Ba<sub>2</sub>Ir<sub>5</sub>B<sub>4</sub> (Fmmm, orthorhombic) was studied in r2SCAN, where its conventional cell volume equals 668.4 Å³, its number of formula units Z equals 4 and its volume per atom equals 15.19 Å³. Y<sub>3</sub>Ni<sub>2</sub>AgAl<sub>3</sub> (P-62m, hexagonal) was studied in r2SCAN, where its conventional cell volume (9 atoms) equals 172.1 Å³. Cu2ZnSnTeSe3 (P1) was studied in HSE06+D3, where its conventional cell volume (Z = 1) equals 188.6 Å³ and its volume per atom equals 23.57 Å³. Within HSE06, Cd<sub>3</sub>MgSe<sub>4</sub> (R3m, rhombohedral) is found to have a conventional cell volume (hexagonal axes, 24 atoms) of 680.0 Å³ and a volume per atom of 28.33 Å³. BaHOBr (P63mc) was studied in PBEsol+D3(BJ), where its conventional cell volume equals 176.6 Å³, its number of atoms in the cell equals 8 and its volume per atom equals 22.07 Å³. Within PW91, KNbS<sub>2</sub> (P6<sub>3</sub>/mmc, hexagonal) is found to have a conventional cell volume (Z = 2) of 164.4 Å³. Within r2SCAN, Hf2TaIr (P4/mmm) is found to have a conventional cell volume (4 atoms) of 74.14 Å³. Within r2SCAN, HfMn<sub>4</sub>Zn (F-43m, cubic) is found to have a conventional cell volume of 305.1 Å³, a number of formula units Z of 4 and a volume per atom of 12.71 Å³. Within PBE, dhcp Pd is found to have a conventional cell volume (4 atoms) of 61.69 Å³. Ca<sub>4</sub>Nb<sub>2</sub>O<sub>9</sub> (P6<sub>3</sub>/m, hexagonal) was studied in PBEsol, where its conventional cell volume equals 410.1 Å³, its number of atoms in the cell equals 30 and its volume per atom equals 13.67 Å³. TiMo2Co2Si3 (Cmcm) was studied in PBE, where its conventional cell volume equals 425.3 Å³ and its number of formula units Z equals 4. B1 CsBr was studied in r2SCAN+rVV10, where its conventional cell volume (Z = 4) equals 377.6 Å³. schafarzikite (FeSb<sub>2</sub>O<sub>4</sub>) was studied in r2SCAN+U, where its conventional cell volume (Z = 4) equals 447.2 Å³. GeSc<sub>2</sub>STe<sub>3</sub> (R3m, rhombohedral) was studied in rVV10, where its conventional cell volume (hexagonal axes) equals 569.4 Å³ and its number of formula units Z equals 3. Within PET-OMat-S (machine-learned potential), Rh<sub>2</sub>NiCu (Cm, monoclinic) is found to have a conventional cell volume of 102.7 Å³, a number of formula units Z of 2 and a volume per atom of 12.84 Å³. Within HSE06, CoPTe (P2<sub>1</sub>3, cubic) is found to have a conventional cell volume (12 atoms) of 195.5 Å³ and a volume per atom of 16.29 Å³.